Rb₂CdZn₂O₄ (C2/m, no. 12); r²SCAN; energy above the ground-state hull: 13 meV/atom; energy of cohesion: 3.32 eV per atom; ρ: 5.49 g/cm3